formula	symmetry	functional	cell volume per atom [Å3/atom]
rock salt-derived Mg2NbN3	C2/m, monoclinic	r²SCAN	10.4
ScNiGeSi	Cmcm	r²SCAN	15.5
PbHfF7	P1	r²SCAN	15.5
LiFePt2	P4/mmm	r²SCAN	13.4
W3Ni	Pm-3m, cubic	PBE	14.9
Ba2NdAlO5	P21, monoclinic	HSE06	16.9
BaMg2As2	C2/m	optB88-vdW	27.8
EuBr2	Fm-3m, cubic	r²SCAN+rVV10	32.3
HfGeTe3	P21/m	r²SCAN+rVV10	30.7
ordered Mo0.125W0.875	Im-3m, cubic	rVV10	16.3
W2IrCu	Pmm2, orthorhombic	r²SCAN+D3(BJ)-ATM	14.3
Cu3MnFeS4	I-42m, tetragonal	r²SCAN	17.4